Computed values

tetragonal CaWMnP2 (#119)
functional: PET-OMat-S (machine-learned potential)
remark: doubtful: it relaxed to a cell whose proportions differ from the given one's by over 8%
unit cell volume: 175.6 Å³
number of atoms in the cell: 10

tetragonal Ca2NiIr3Sb4 (#115)
functional: r2SCAN
unit-cell volume (Z = 1): 212.5 Å³

orthorhombic TaSi3C4 (#38)
functional: r2SCAN
unit cell volume: 182.1 Å³
number of formula units Z: 2

monoclinic Hg2OBr (#15)
functional: r2SCAN+D4
volume of the conventional unit cell: 688.3 Å³
number of atoms in the cell: 32
volume per atom: 21.51 Å³

monoclinic Li3In(BO3)2 (#14)
functional: r2SCAN
conventional cell volume (Z = 4): 466.6 Å³
volume per atom: 9.720 Å³

tetragonal Pd5Zn2Al (#139)
functional: PBEsol
cell volume V (Z = 2): 223.9 Å³

ZnBeO2 (I-42d)
functional: r2SCAN
unit cell volume: 144.0 Å³
number of atoms in the cell: 16

monoclinic Sc4TeSe5 (#5)
functional: SevenNet-l3i5+D3(BJ) (machine-learned potential)
unit cell volume: 490.9 Å³
number of formula units Z: 2

monoclinic CsZnInBr2Cl4 (#5)
functional: PBEsol
unit cell volume: 585.2 Å³
number of atoms in the cell: 18

tetragonal Ti2RuCu (#123)
functional: PBE
unit cell volume: 58.40 Å³
number of atoms in the cell: 4

hexagonal AgCu7 (#187)
functional: PBEsol
unit cell volume: 106.1 Å³
number of atoms in the cell: 8

rhombohedral La2Ge2S (#166)
functional: PET-OMAD-S (machine-learned potential)
volume of the unit cell (hexagonal axes): 359.5 Å³
number of formula units Z: 3

monoclinic Li4TiCO6 (#5)
functional: r2SCAN+rVV10
volume of the conventional unit cell: 234.5 Å³
number of formula units Z: 2

monoclinic Ag2In2Te3Se (#5)
functional: r2SCAN
cell volume V (16 atoms): 519.6 Å³

MnSn2 (I4/mcm)
functional: PBEsol
conventional cell volume: 225.3 Å³
number of atoms in the cell: 12
volume per atom: 18.77 Å³

orthorhombic YInPb2O7 (#74)
functional: PBEsol
unit cell volume: 592.2 Å³
number of formula units Z: 4

orthorhombic TiNbSi4 (#22)
functional: PBE
volume of the unit cell: 346.9 Å³
number of formula units Z: 4
volume per atom: 14.45 Å³

hexagonal Ti4Ni3 (#191)
functional: BEEF-vdW
volume of the unit cell (Z = 1): 97.63 Å³
volume per atom: 13.95 Å³

orthorhombic Cu2SnSe2S (#36)
functional: PBEsol
volume of the unit cell (Z = 4): 519.8 Å³

rhombohedral Lu6Zr21C26 (#166)
functional: r2SCAN
cell volume (hexagonal axes): 2166 Å³
number of formula units Z: 3

hexagonal ScCuGa (#189)
functional: r2SCAN
conventional cell volume (9 atoms): 144.8 Å³

orthorhombic YPdCdGe2 (#22)
functional: optPBE-vdW
conventional cell volume: 402.6 Å³
number of formula units Z: 4

tetragonal Hf2Rh (#140)
functional: PET-OMAD-S (machine-learned potential)
conventional cell volume: 225.7 Å³
number of formula units Z: 4

Li2SnTeO6 (Pnn2)
functional: r2SCAN
unit-cell volume (Z = 2): 218.6 Å³
volume per atom: 10.93 Å³

tetragonal Pb2CuHgO4 (#123)
functional: PET-OMat-S (machine-learned potential)
conventional cell volume (8 atoms): 137.7 Å³

tetragonal GaAl3N4 (#115)
functional: PET-OMat-S (machine-learned potential)
cell volume V: 87.36 Å³
number of formula units Z: 1
volume per atom: 10.92 Å³

orthorhombic CsBeF3 (#19)
functional: r2SCAN
unit cell volume: 365.5 Å³
number of formula units Z: 4

rhombohedral GaAl3As3Sb (#160)
functional: r2SCAN-L
volume of the conventional unit cell (hexagonal axes): 585.5 Å³
number of formula units Z: 3
volume per atom: 24.40 Å³

trigonal HgAlSCl (#156)
functional: MACE-MPA-0 (machine-learned potential)
unit-cell volume (4 atoms): 122.0 Å³

Nb3Ni2 (P63/mmc)
functional: r2SCAN+rVV10
conventional cell volume: 163.2 Å³
number of atoms in the cell: 10
volume per atom: 16.32 Å³

Sc3InN4 (C2/m)
functional: PBE
unit cell volume (16 atoms): 189.7 Å³
volume per atom: 11.86 Å³

In3Ga3P2As4 (Pm)
functional: r2SCAN
cell volume (Z = 1): 295.3 Å³